DFT results

Formula; Symmetry; Functional; Remark; Result
cubic AlCo3; Fm-3m; HSE; doubtful: the cells may be in different spin or electronic states, so their differences needn't come from the stated change; total spin moment per formula unit 5.14 μB
hexagonal Rh2Sc5; P63/mmc; r²SCAN; -; magnetic moment 1.31 μB per formula unit
rhombohedral NbRbF6; R-3; r2SCAN0; -; magnetic moment 0.00 μB/formula unit
cubic VCa2O4; Fd-3m; AM05; other calculations of this phase find no net moment; net magnetic moment per formula unit 1.00 μB
tetragonal Ir6TiHf; P4/mmm; r²SCAN; -; net moment 0.00 μB per formula unit
rhombohedral Zr2MgH6; R-3m; GGA-PBE; -; net moment 0.00 μB/formula unit
BaCu8Si4; I4/mcm; r²SCAN; -; magnetic moment 0.00 μB/formula unit
orthorhombic In2AlFe3Co6; Immm; GGA-PBEsol; another spin order may be lower; magnetic moment 15.11 μB per formula unit
monoclinic PuMgO4; P21/c; r2SCAN+U; -; total spin moment 2.00 μB per formula unit
tetragonal Tl2Ho3; P4/mbm; GGA-PBE; 4f moments left out; net moment per formula unit 0.00 μB
rhombohedral YSbOI; R3m; r²SCAN; -; total magnetic moment 0.00 μB per formula unit
triclinic InPuO6H2; P-1; r2SCAN+U; -; total magnetic moment 0.00 μB/formula unit
tetragonal Pt2RuFe; P4/mmm; optB88-vdW; another spin order may be lower; net moment 3.57 μB per formula unit
monoclinic ReMgSr2N4; P21/m; r²SCAN; -; net magnetic moment 0.00 μB per formula unit
tetragonal Cu2USi2; P4/nmm; PBEsol+SOC; another spin order may be lower; total spin moment 1.80 μB per formula unit
triclinic Ta2Hf3Ca2O13; P-1; r²SCAN; -; net magnetic moment 0.00 μB/formula unit
cubic Pu3KRb4O12; Im-3m; r²SCAN; -; net moment 3.0 μB per formula unit
TmPtSb; F-43m; HSE; "doubtful: the run may have ended in a false, metastable or unconverged electronic or spin state; other calculations of this phase find no net moment"; magnetic moment 1.88 μB/formula unit
tetragonal Lu2SiO4S; P4/nmm; GGA-PBE; -; magnetic moment 0.00 μB per formula unit
Fe3CoPdAu; Amm2; GGA-PBE; another spin order may be lower; total magnetic moment 10.33 μB per formula unit
MgBe2F6; C2; GGA-PBE; -; magnetic moment 0.00 μB per formula unit
cubic Co2V3PN; Fd-3m; GGA-PBEsol; -; net moment per formula unit 0.00 μB
trigonal Mo4Ta3Ti2; P-3m1; r²SCAN; -; total magnetic moment 0.00 μB per formula unit
monoclinic PaRa2TlO6; C2/m; r²SCAN; -; total spin moment 0.00 μB/formula unit